| Formula | Symmetry | Theory | Result | measured |
|---|---|---|---|---|
| TiRhZn4 | F-43m | r²SCAN | energy above hull 66 meV/atom; cohesive energy 3.00 eV/atom; states at Fermi level 0.73 per eV per atom; unenhanced Sommerfeld coefficient 10.38 mJ/(mol K²); density 8.28 g/cm³ | - |
| BaPdPuSe3 (barium palladium plutonium selenide) | Cmcm | r2SCAN+rVV10 | energy above hull 0.0 meV/atom; cohesive energy 4.77 eV/atom; states at Fermi level 0.35 per eV per atom; unenhanced Sommerfeld coefficient 4.98 mJ/(mol K²); density 7.77 g/cm³; formation energy with spin-orbit coupling -1.688 eV/atom | - |
| RbLiMn2I8 | P-3 | r2SCAN+U+rVV10 | energy above hull 139 meV/atom; states at Fermi level 0.60 per eV per atom; unenhanced Sommerfeld coefficient 17.2 mJ/(mol K²); density 4.47 g/cm³; formation energy with spin-orbit coupling -0.816 eV/atom | - |
| URu4B4 (uranium ruthenium boride) | I41/acd | r²SCAN | energy above hull 0.0 meV/atom; cohesive energy 6.65 eV/atom; states at Fermi level 0.06 per eV per atom; unenhanced Sommerfeld coefficient 1.17 mJ/(mol K²); density 10.87 g/cm³; formation energy with spin-orbit coupling -0.502 eV/atom | URu4B4 (phase not stated): Sommerfeld coefficient 170.1 mJ/(mol K²) |
| Mg-Sn compound MgSn3 | P63/mmc | r²SCAN | energy above hull 199 meV/atom; cohesive energy 2.77 eV/atom; states at Fermi level 0.48 per eV per atom; unenhanced Sommerfeld coefficient 4.52 mJ/(mol K²); density 6.19 g/cm³; formation energy with spin-orbit coupling 0.106 eV/atom | - |
| LaWN3 | P4/mbm | r²SCAN | energy above hull 56 meV/atom; cohesive energy 6.42 eV/atom; states at Fermi level 0.20 per eV per atom; unenhanced Sommerfeld coefficient 2.30 mJ/(mol K²); density 9.54 g/cm³; formation energy with spin-orbit coupling -1.155 eV/atom | - |
| Hf-Co-Ru compound Hf3Co2Ru | P4/mmm | r²SCAN | energy above hull 11 meV/atom; cohesive energy 6.36 eV/atom; states at Fermi level 0.36 per eV per atom; unenhanced Sommerfeld coefficient 5.10 mJ/(mol K²); density 12.84 g/cm³; formation energy with spin-orbit coupling -0.562 eV/atom | - |
| SrCaSi | P-62m | r²SCAN | energy above hull 41 meV/atom; cohesive energy 3.35 eV/atom; states at Fermi level 0.006 per eV per atom; unenhanced Sommerfeld coefficient 0.045 mJ/(mol K²); density 2.84 g/cm³ | - |
| Ca-Ni-Pd compound Ca2NiPd3 | R-3m | r²SCAN | energy above hull 5 meV/atom; cohesive energy 4.10 eV/atom; states at Fermi level 0.61 per eV per atom; unenhanced Sommerfeld coefficient 8.64 mJ/(mol K²); density 7.11 g/cm³ | - |
| Re3P4 (rhenium phosphide) | C2/m | r²SCAN | energy above hull 0.0 meV/atom; cohesive energy 5.60 eV/atom; states at Fermi level 0.36 per eV per atom; unenhanced Sommerfeld coefficient 5.95 mJ/(mol K²); density 11.11 g/cm³; formation energy with spin-orbit coupling -0.402 eV/atom | - |
| Ba2Ga3Al4Si | P-4m2 | r²SCAN | energy above hull 40 meV/atom; cohesive energy 3.54 eV/atom; states at Fermi level 0.23 per eV per atom; unenhanced Sommerfeld coefficient 5.4 mJ/(mol K²); density 4.58 g/cm³ | - |
| MnV3S8 (manganese vanadium sulfide) | P63mc | r²SCAN | energy above hull 70 meV/atom; cohesive energy 4.32 eV/atom; states at Fermi level 0.12 per eV per atom; unenhanced Sommerfeld coefficient 3.4 mJ/(mol K²); density 3.53 g/cm³ | - |
| Cs5BaI6 (cesium barium iodide) | C2/m | r2SCAN+rVV10 | energy above hull 76 meV/atom; cohesive energy 2.93 eV/atom; states at Fermi level 0.41 per eV per atom; unenhanced Sommerfeld coefficient 11.6 mJ/(mol K²); density 4.06 g/cm³; formation energy with spin-orbit coupling -1.678 eV/atom | - |
| Y-Ir-Ag compound Y8IrAg2 | C2/m | r²SCAN | energy above hull 35 meV/atom; cohesive energy 4.47 eV/atom; states at Fermi level 0.65 per eV per atom; unenhanced Sommerfeld coefficient 16.7 mJ/(mol K²); density 6.22 g/cm³; formation energy with spin-orbit coupling -0.303 eV/atom | - |
| DyCuAs2 (dysprosium copper arsenide) | P4/nmm | r²SCAN | energy above hull 0.0 meV/atom; states at Fermi level 0.21 per eV per atom; unenhanced Sommerfeld coefficient 1.92 mJ/(mol K²); density 8.41 g/cm³ | - |
| Mg-In compound MgIn | I41/amd | r²SCAN | energy above hull 21 meV/atom; cohesive energy 2.17 eV/atom; states at Fermi level 0.38 per eV per atom; unenhanced Sommerfeld coefficient 1.78 mJ/(mol K²); density 5.02 g/cm³ | - |